First-principles data

compound	space group	theory	bulk modulus B$_{0}$ [GPa]
Hf3Ga	Pm-3n	PET-OMAD-S (machine-learned potential)	106
ScZr$_{2}$Ni	Cmcm, orthorhombic	r2SCAN meta-GGA	89